Calculated properties

Q: What does r2SCAN give for F$_{5}$Fr$_{4}$Tl (I4, #79)?
A: The m*$_{DOS}$ (electrons) is 2.7 m0, the effective density of states in the conduction band at room temperature is 1.1e+20 per cm³, the CB1–CB2 separation is 0.48 eV, the m$_{h}$ is 3.7 m0, the density-of-states mass m$_{d}$* for holes is 7.3 m0 and the effective density of states in the valence band at room temperature is 4.9e+20 per cm³.

Q: What does a learned potential give for amorphous Si$_{25.2}$Al$_{9.8}$O$_{65}$?
A: The volumetric mass density is 2.312 g/cm³, the total atomic number density is 69.216 atoms/nm³ and the average cation coordination number is 4.042.

Q: What does r2SCAN give for In$_{3}$Pd$_{2}$PtTa$_{3}$ (P$\bar{6}$2m, #189)?
A: The heat of formation is -0.15 eV atom⁻¹.

Q: What does PET-OMAD-S (machine-learned potential) give for ordered Ga$_{0.25}$Al$_{0.75}$As$_{0.25}$Sb$_{0.75}$ (Amm2, #38)?
A: The bulk modulus B$_{0}$ is 52 GPa.

Q: What does HSE03 give for Sc3Pd2Cu (P4/mmm)?
A: The C33 is 172.8 GPa, the C44 is 44.77 GPa, the Poisson's ratio ν$_{H}$ in the Hill approximation is 0.300, the longitudinal wave speed c$_{L}$ in a polycrystal is 5.173 km/s, the transverse wave speed c$_{T}$ in a polycrystalline solid is 2.766 km/s and the Debye temperature Θ$_{D}$ from the average sound velocity is 351.9 K.

Task: estimate the r2SCAN result for Mg$_{2}$MnS$_{6}$Ti$_{2}$ (C2/m, #12) (remark: metallic, and in good metals electrons carry most of the heat).
Answer: bulk/shear modulus ratio 1.62, longitudinal sound velocity 6.38 km/s, transverse speed of sound 3.71 km/s, v$_{m}$ 4.12 km/s, Debye temperature (Θ$_{D}$) 467 K and κ$_{min}$ 1.1 W m-1 K-1

Q: What does HSE06 + spin-orbit coupling give for BaAgAuSiTe4 (C2)?
A: The largest principal value of the undoped σ/τ tensor at room temperature is 0.00032 ×10¹⁸ per Ω m s, the largest principal value of the undoped σ/τ tensor at 600 K is 0.061 ×10¹⁸ per Ω m s, the largest principal value of the undoped σ/τ tensor at 900 K is 0.43 ×10¹⁸ per Ω m s, the undoped electrical conductivity normalised by relaxation time τ (second principal axis, 300 K) is 0.00027 ×10¹⁸ per Ω m s, the undoped electrical conductivity normalised by relaxation time τ (second principal axis, 600 K) is 0.051 ×10¹⁸ per Ω m s and the undoped electrical conductivity normalised by relaxation time τ (second principal axis, 900 K) is 0.36 ×10¹⁸ per Ω m s.

Task: estimate the r2SCAN result for Ni$_{9}$Sb$_{2}$Zn (P4/mmm, #123).
Answer: G 85.0 GPa, Young's modulus 222 GPa, Poisson's ratio (μ) 0.30, ρ$_{calc}$ 9.62 g/cm³, B 188 GPa and universal anisotropy factor A$_{U}$ 0.33

Q: What does r2SCAN give for ordered AgAlSe$_{1.5}$S$_{0.5}$ (C2, #5)?
A: The mean atomic volume is 23.7 Å3/atom.

Task: estimate the r2SCAN result for AlBaCaF$_{7}$ (P2/c, #13).
Answer: calculated band gap 8.19 eV

Q: What does HSE06+D3(BJ) give for C$_{10}$H$_{4}$Cl$_{5}$NO$_{2}$S (P$\bar{1}$, #2) ([001] axis strained by -3%, remaining dimensions unchanged) (remark: without LO-TO splitting)?
A: The highest optical phonon frequency at Γ is 3236 cm-1.

Task: estimate the r2SCAN result for IrLa$_{2}$Si (Amm2, #38).
Answer: L* 76, CIELAB a* -2, CIELAB yellow-blue coordinate b* 1 and C* value in CIELAB color space 3

Q: What does r2SCAN give for Ga$_{2}$Si$_{2}$Sr$_{3}$ (Immm, #71)?
A: The Fermi-level density of states is 0.27 per eV per atom.

Q: What does r2SCAN give for the 99Ru Mössbauer spectrum of Ru$_{3}$Ta$_{2}$V (Cmmm, #65)?
A: The average isomer shift relative to Ru metal is 0.03 mm/s.

Task: estimate the r2SCAN result for Fe$_{5}$Zn (Cmmm, #65) (remark: metallic, and in good metals electrons carry most of the heat).
Answer: bulk/shear modulus ratio 2.54, longitudinal sound velocity 5.53 km/s, transverse speed of sound 2.81 km/s, v$_{m}$ 3.15 km/s, Debye temperature (Θ$_{D}$) 410 K and κ$_{min}$ 1.2 W m-1 K-1

Task: estimate the r2SCAN result for MoTa$_{3}$W (C2/m, #12).
Answer: Fermi-level density of states 0.76 per eV per atom

Task: estimate the r2SCAN result for CuGa$_{3}$Zr$_{2}$ (Fmmm, #69).
Answer: interband ε$_{2}$ at 0.5 eV 28, interband ε$_{2}$ at 0.75 eV 27, interband ε$_{2}$ at 1 eV 27, interband ε$_{2}$ at 1.25 eV 25, interband ε$_{2}$ at 1.5 eV 23 and interband ε$_{2}$ at 2 eV 18

Task: estimate the HSE06 result for Ac$_{2}$LiO$_{6}$Pd (P2$_{1}$/c, #14).
Answer: calculated band gap 0.59 eV

Q: What does r2SCAN+rVV10 give for AuRbTe$_{2}$ (P4/mbm, #127)?
A: The elastic stiffness C11 is 26.4 GPa, the elastic stiffness C12 is 13.8 GPa, the elastic stiffness C13 is 14.2 GPa, the elastic stiffness C33 is 82.3 GPa, the elastic stiffness C44 is 11.0 GPa and the elastic stiffness C66 is 10.0 GPa.

Task: estimate the r2SCAN + spin-orbit coupling result for electrons in Sr2MgSbAs (Cmc21).
Answer: maximum PF/τ at room temperature with a Seebeck coefficient of at least 100 μV/K in magnitude 4.2 ×10¹⁰ W/(m K² s) and maximum PF/τ at 600 K with a Seebeck coefficient of at least 100 μV/K in magnitude 15 ×10¹⁰ W/(m K² s)

Q: What does PBEsol + spin-orbit coupling give for Al$_{3}$Au$_{4}$MgSr$_{2}$ (P$\bar{4}$m2, #115)?
A: The electrical resistivity along the a axis at room temperature is 33 micro-ohm cm and the ρ (I ∥ c) at room temperature is 81 micro-ohm cm.

Q: What does r2SCAN give for Cd$_{15}$PdTe$_{15}$ (Pc, #7)?
A: The heat of formation is -0.53 eV atom⁻¹.

Task: estimate the r2SCAN result for Ti4Au2CN (P-3m1).
Answer: N 2p orbital occupancy per atom 4.1 and occupied N 2p band center relative to the Fermi level -5.49 eV

Task: estimate the PBEsol result for BrCs$_{2}$IORb$_{2}$ (I4mm, #107) (remark: doubtful).
Answer: static relative permittivity 8.8

Q: What does r2SCAN give for Nb$_{4}$S$_{8}$V (P6$_{3}$/mmc, #194)?
A: The magnetic moment is 0.14 μ_B/atom.

Task: estimate the r2SCAN+rVV10 result for MoO$_{6}$Te (P2$_{1}$, #4).
Answer: magnetic moment 0.00 μ_B/atom

Q: What does PBEsol give for CsLiZnF6 (P312) (remark: without LO-TO splitting)?
A: The highest optical phonon frequency at Γ is 458 cm-1.

Task: estimate the MEAM (force field) result for Co$_{8}$Pt (I4/mmm, #139).
Answer: lowest Γ-point phonon frequency excluding acoustic modes (imaginary reported as negative) 131.6 cm-1

Q: What does r2SCAN with HSE06 band edges give for the Dy$_{Mg}$ defect in Mg$_{2}$Mo$_{3}$O$_{8}$ (P6$_{3}$mc, #186) (2b position, fractional coordinates 1/3, 2/3, 0.44) (remark: further charges may be stable)?
A: The non-4f unpaired-electron count for net charge +1 is 0.00 and the non-4f unpaired-electron count for net charge 0 is 1.

Task: estimate the r2SCAN+rVV10 shifted to the HSE06 gap result for C$_{14}$H$_{12}$B$_{2}$O$_{4}$ (P2$_{1}$/c, #14).
Answer: n(589 nm) at 4° from the a axis 1.63, refractive index n along [010] at λ = 589 nm 1.81 and 589 nm index of refraction with vibration direction nearly normal to (001) 2.57

Q: What does HSE06 + spin-orbit coupling give for electrons in Sr2PdTiO6 (I4/m)?
A: The (S²σ/τ)_max at room temperature is 25 ×10¹⁰ W/(m K² s), the (S²σ/τ)_max at T = 600 K is 61 ×10¹⁰ W/(m K² s) and the (S²σ/τ)_max at T = 900 K is 93 ×10¹⁰ W/(m K² s).

Task: estimate the r2SCAN result for CrLa$_{2}$ScSe$_{6}$ (P2$_{1}$/c, #14).
Answer: T$_{Curie}$ 13 K, MFA critical temperature T$_{c}$ 18 K, Weiss constant θ 18 K, magnon band width 4.7 meV, spin wave stiffness parameter D$_{sw}$ 20 meV Å² and exchange stiffness constant 0.10 pJ/m